Computed values

[r²SCAN] 2H-tin disulfide, temperature: 600, doping: 20: conductivity effective mass at an electron concentration of 10²⁰ cm⁻³ and 600 K = 0.52 m_e, Fermi surface complexity factor at 600 K for an electron concentration of 10²⁰ cm⁻³ = 6.4, best-axis power factor S²σ at optimal electron doping at 600 K for a relaxation time of 10 fs = 73.0 μW/(cm K²), hole conductivity effective mass m*_c (p = 10²⁰ cm⁻³, T = 600 K) = 1.42 m_e, N_v*K* for holes (p = 10²⁰ cm⁻³, T = 600 K) = 5.5, maximum p-type power factor along the best axis at 600 K (τ = 10 fs) = 79.6 μW/(cm K²)
[r²SCAN] PtUO4 [#71], temperature: 600, doping: 20: conductivity effective mass at an electron concentration of 10²⁰ cm⁻³ and 600 K = 10.95 m_e, Fermi surface complexity factor at 600 K for an electron concentration of 10²⁰ cm⁻³ = 0.5, best-axis power factor S²σ at optimal electron doping at 600 K for a relaxation time of 10 fs = 32.7 μW/(cm K²), hole conductivity effective mass m*_c (p = 10²⁰ cm⁻³, T = 600 K) = 1.47 m_e, N_v*K* for holes (p = 10²⁰ cm⁻³, T = 600 K) = 1.9, maximum p-type power factor along the best axis at 600 K (τ = 10 fs) = 66.0 μW/(cm K²)